Formula, Space group, Theory, Energy above hull (E_hull) [meV/atom], Energy of cohesion [eV per atom], N(E_F) [per eV per atom], γ_bare [mJ/(mol K²)], ρ_calc [g/cm^3]
YRh4Ge6, I-42m, r2SCAN, 33, 5.07, 0.30, 7.8, 8.10
Zn₄RuLa, Cmmm, r2SCAN, 107, 2.90, 0.46, 6.48, 6.91